Computed values

Q: What does r2SCAN give for a (001)-oriented surface of Zr₃Si in P4₂/n (top layer Zr, then Zr and ZrSi)?
A: The surface energy is 1.98 J/m2.

Task: estimate the HSE06 result for a Zn vacancy in stannite-type CZSiS (remark: further charges may be stable).
Answer: transition level above valence band (-1/-2) 0.64 eV and transition level below conduction band (-1/-2) 1.90 eV

Task: estimate the r2SCAN+rVV10 result for Ba₂AgAuAs₂ in P6̄m2.
Answer: elastic constant (C11) 125 GPa, elastic constant (C12) 43.9 GPa, elastic constant (C13) 29.5 GPa, elastic constant (C33) 77.9 GPa and elastic constant (C44) 31.3 GPa

Q: What does LDA give for NiPbH6 in R-3m (-1.2% biaxial strain in the (10-10) plane)?
A: The calculated smallest direct gap is 2.208 eV.

Q: What does r2SCAN+rVV10 give for PtSn₃S₈ in R3̄m (absolute temperature 300 K)?
A: The cubic forces at classical thermal displacements percent of harmonic is 15, the four phonon percent of heat carrying phonons scattering is 4 and the tunnelling percent of conductivity is 1.

Task: estimate the r2SCAN result for Rh2O3 in Pbcn (at 600 K).
Answer: frequency below which heat is carried in 100 nm grains (50%) 134 cm-1 and frequency below which heat is carried in 100 nm grains (90%) 236 cm-1

Q: What does r2SCAN+rVV10 give for ordered SnSe₀.₅S₀.₅ in Pmn2₁ (absolute temperature 300 K)?
A: The frequency below which heat is carried (50%) is 40 cm-1 and the frequency below which heat is carried (90%) is 142 cm-1.

Task: estimate the r2SCAN result for melt-quenched amorphous Te₅₃Sb₂₅Ga₁₆Se₆ (remark: a learned potential made the glass).
Answer: static dielectric constant 30.568

Q: What does r2SCAN+rVV10 give for amorphous La74Ti26 oxide (remark: a learned potential made the glass)?
A: The density is 5.80 g/cm³.

Q: What does r2SCAN+rVV10 give for CuGa₃As₂Te₂ in P4̄m2?
A: The formation energy is -0.36 eV/atom.

Task: estimate the r2SCAN+rVV10 result for Sc₂Te in C2/m.
Answer: energy above hull 74 meV/atom, cohesive energy 4.52 eV/atom, density 4.59 g/cm³ and formation energy with spin-orbit coupling -0.868 eV/atom

Task: estimate the r2SCAN result for the interface between MoPt₂Si₃ and SiGe (110).
Answer: interface energy 0.72 J/m²

Task: estimate the r2SCAN+SOC result for BaSrGaGeN in P21/m (remark: The undoped crystal's own electrons and holes change the coefficient by 10 μV/K or more up to 10¹⁹ per cm³ at 300 K, up to 10²⁰ at 600 K and up to 10²⁰ at 900 K, and the second set's often at heavier doping and lower temperature too. Those values hang on the gap, and on giving electrons and holes the same relaxation time. r2SCAN usually makes a gap too narrow. HSE06 gives these bands a gap of 0.37 eV).
Answer: undoped Seebeck coefficient (300 K) 123 μV/K, undoped Seebeck coefficient (600 K) 89 μV/K and undoped Seebeck coefficient (900 K) 72 μV/K

Task: estimate the r2SCAN result for MgAg6Al5 in Cmmm.
Answer: plasma frequency 6.48 eV, rms Fermi velocity 9.49 ×10⁵ m/s, resistivity times mean free path 12.1 ×10⁻¹⁶ Ω m², lowest plasma frequency 6.31 eV, highest plasma frequency 6.58 eV and resistivity times mean free path along best axis 11.7 ×10⁻¹⁶ Ω m²

Q: What does MACE-MPA-0+D3(BJ) (machine-learned potential) give for ordered LiMg₀.₅Cd₀.₅P in P4̄m2?
A: The bulk modulus is 66 GPa.

Task: estimate the PBEsol result for Mn₃CdO₄ in Pmmm (remark: not the ground state).
Answer: volume 11.4 Å³/atom

Q: What does r2SCAN+rVV10 with HSE06 band edges give for SiC₂N₄ (100) [Pn3̄m] grown on SnO₂ (110) [P4₂/mnm], lattice match 2?
A: The valence offset (film less substrate) is 1.75 eV and the conduction offset (film less substrate) is 4.46 eV.

Task: estimate the r2SCAN+rVV10 result for Mo (100) [Im3̄m]/ZrSiO₄ (100) [I4₁/amd], lattice match 2.
Answer: shortest distance across 2.07 Å and interface dipole -0.0458 eV

Q: What does HSE06 give for chalcopyrite CdSiAs2 in I-42d (+2% uniaxial strain along [001])?
A: The mean transverse strain is -0.679 %.

Q: What does r2SCAN+rVV10 give for Na (110) [Im3̄m]/Co (0001) [P6₃/mmc]?
A: The work of separation is 1.51 J/m², the shortest distance across is 2.81 Å and the contact potential is -2.04 eV.

Task: estimate the r2SCAN result for Au₂In₃ in P6₃/mmc.
Answer: interband ε2 (0.5 eV) 118, interband ε2 (0.75 eV) 58, interband ε2 (1 eV) 38, interband ε2 (1.25 eV) 34, interband ε2 (1.5 eV) 34 and interband ε2 (2 eV) 28

Q: What does r2SCAN+rVV10 give for α-divanadium pentoxide?
A: The electrons per atom (filled shells, V 3d) is 2.9, the band centre from the valence band top (filled shells, V 3d) is -3.29 eV, the electrons per atom (filled shells, O 2p) is 4.7 and the band centre from the valence band top (filled shells, O 2p) is -2.37 eV.

Q: What does HSE06+SOC give for HgCdS2 in R3m?
A: The undoped conductivity over relaxation time (a, 600 K) is 0.00012 ×10¹⁸ per Ω m s, the undoped conductivity over relaxation time (a, 900 K) is 0.0079 ×10¹⁸ per Ω m s, the undoped conductivity over relaxation time (c, 600 K) is 0.00010 ×10¹⁸ per Ω m s and the undoped conductivity over relaxation time (c, 900 K) is 0.0068 ×10¹⁸ per Ω m s.

Task: estimate the r2SCAN result for Hf₆NiSn₂ in P6̄2m.
Answer: reflectance (450 nm) 45 %, reflectance (550 nm) 50 %, reflectance (633 nm) 53 % and reflectance (650 nm) 54 %